Simulation summary

non-crystalline Se$_{66}$Sb$_{20}$Ge$_{14}$ | r²SCAN+rVV10 (remark: a learned potential made the glass) | density: 4.69 g/cm^3
Na$_2$SiSeO$_6$ (No. 146) | r²SCAN | lowest ω$_{opt}$(Γ) (< 0 if imaginary): 204.8 cm⁻¹ | mean clamped-ion dielectric constant: 3.050 | mean long-wavelength refractive index: 1.746 | Δn (n$_e$ − n$_o$): -0.204
CuPdSbS3 (P212121), F on S's site, site 4a at 0.22 0.13 0.91, in the growth that favours it most | r²SCAN with HSE06 band edges (remark: further charges may be stable) | E$_{form}$ at the VBM (q = +1): 0.52 eV | E$_{form}$ at the VBM (q = 0): 1.43 eV | E$_{form}$ at the VBM (q = -1): 2.29 eV
Cs$_3$EuF$_7$ (No. 8) | HSE06 | calculated direct gap E$_g$^dir: 0.85 eV